At the DFT-r2SCAN level, CNTa4 in C2/m, monoclinic shows a highest mode slope of 3.0 cm-1/GPa, a highest mode Gruneisen parameter of 1.26, a least Gruneisen parameter of modes from 50 cm-1 of 1.0 and a bulk modulus of 280 GPa.

According to DFT-r2SCAN, Te4Zr5 in I4/m, tetragonal has a highest mode slope of 2.7 cm-1/GPa, a highest mode Gruneisen parameter of 0.95, a least Gruneisen parameter of modes from 50 cm-1 of 0.5 and a bulk modulus of 72 GPa.

According to DFT-r2SCAN, PdAs2O6 (palladium(II) metaarsenate) in P-31m, trigonal has a highest mode slope of 4.2 cm-1/GPa, a highest mode Gruneisen parameter of 0.87, a least Gruneisen parameter of modes from 50 cm-1 of 0.31 and a bulk modulus of 154 GPa.

According to DFT-r2SCAN, Ba4O10Zr3 in I4/mmm, tetragonal has a highest mode slope of 7.4 cm-1/GPa, a highest mode Gruneisen parameter of 1.46, a least Gruneisen parameter of modes from 50 cm-1 of -0.56 and a bulk modulus of 138 GPa.